Simulation summary

According to DFT-r2SCAN, FeGeZr2 (space group P2_1/m) has a lowest q = 0 optical phonon frequency ν_opt (minus sign if imaginary) of 102.3 1/cm.

According to DFT-r2SCAN, Mg3Se4Sn (space group P4/mmm) has a lowest q = 0 optical phonon frequency ν_opt (minus sign if imaginary) of 52.38 1/cm.

Measurements on Sc2O3 (bixbyite, Ia-3) find a thermal conductivity of 16.5 W/(m K) (303 K, undoped) and a thermal conductivity of 17 W/(m K) (298 K). At the DFT-PBEsol level, Sc2O3 (space group R-3) shows a lowest q = 0 optical phonon frequency ν_opt (minus sign if imaginary) of 191.9 1/cm, a Tr(κL)/3 at 300 K of 10.67 W/m-K, a lattice thermal conductivity κ⊥ (normal to c) at 300 K of 12.18 W/m-K, a c-axis κ_lat at 300 K of 7.653 W/m-K and an average lattice thermal conductivity of the isotopically pure crystal at 300 K of 10.68 W/m-K.

At the DFT-PBEsol level, Hf2SnGeO8 (space group Cmm2) shows a lowest q = 0 optical phonon frequency ν_opt (minus sign if imaginary) of 83.18 1/cm, a one-third of the trace of the high-frequency dielectric tensor of 4.743, a Tr(κL)/3 at 300 K of 11.16 W/m-K, an average lattice thermal conductivity of the isotopically pure crystal at 300 K of 11.26 W/m-K and a zero-frequency electronic refractive index (directional average) of 2.178.